* Al6CoGa2 (#189): r²SCAN+rVV10 unit cell volume 139.7 Å³, number of formula units Z 1
* Ag7MgZn4 (#2): r2SCAN unit cell volume (12 atoms) 195.0 Å³
* Ca3GeNi7Si (#160): r2SCAN unit cell volume (hexagonal axes, Z = 3) 533.6 Å³, volume per atom 14.82 Å³
* Co2MgSn (#123): r2SCAN unit cell volume (4 atoms) 55.48 Å³
* Li2Mo3N2S4 (Cm): r²SCAN+rVV10 unit cell volume 296.1 Å³, number of atoms in the cell 22
* hexagonal GaInO3 (#194): HSEsol unit cell volume 112.1 Å³, number of atoms in the cell 10
* AsCaMg2Sb (#156): PET-OMAD-S+D3(BJ) (machine-learned potential) unit cell volume 120.3 Å³, number of atoms in the cell 5
* NiPdSnZr (#216): r2SCAN unit cell volume 267.8 Å³, number of atoms in the cell 16
* Al2As5Ga2In3Sb2 (#8): r2SCAN unit cell volume 750.1 Å³, number of atoms in the cell 28, volume per atom 26.79 Å³
* Ag2BeSeSiTe3 (#1): r2SCAN unit cell volume (Z = 1) 212.6 Å³
* C15 ScAl2 (Fd-3m): HSEsol unit cell volume 425.3 Å³, number of atoms in the cell 24, volume per atom 17.72 Å³
* niobium nitride (#186): PET-OMAD-S (machine-learned potential) unit cell volume 51.31 Å³, number of formula units Z 2
* cubic Heusler GeMn3 (#225): PBEsol (remark: doubtful) unit cell volume (Z = 4) 182.5 Å³
* Cu2O4S2Sb2Y (#139): r²SCAN+rVV10 unit cell volume (22 atoms) 328.5 Å³
* CoNi2Pt2 (#44): PBEsol unit cell volume (10 atoms) 124.9 Å³
* Zr3Ti3Sn2Si (P-62m): HISS unit cell volume 175.9 Å³, number of atoms in the cell 9
* Ti3WAl2 (P4/mmm): r2SCAN unit cell volume 96.60 Å³, number of formula units Z 1, volume per atom 16.10 Å³
* Pr2HfS5 (Pnma): r2SCAN unit cell volume (Z = 4) 695.4 Å³
* GeHf2Si (#123): AM05 unit cell volume (4 atoms) 75.65 Å³
* Sr2CaBi2 (Cmc21): r2SCAN (remark: doubtful: it relaxed to a cell whose proportions differ from the given one's by over 8%) unit cell volume (20 atoms) 790.2 Å³
* AgF5Fr (#12): HISS unit cell volume (Z = 2) 268.1 Å³
* AgIn (#12): PBE+D3(BJ) unit cell volume 81.96 Å³, number of formula units Z 2
* Cs2RbGaF6 (Fm-3m): PET-OMAD-S (machine-learned potential) unit cell volume (Z = 4) 760.3 Å³, volume per atom 19.01 Å³
* ZrCrN2 (P-6m2): PBE (remark: not the ground state) unit cell volume (4 atoms) 51.41 Å³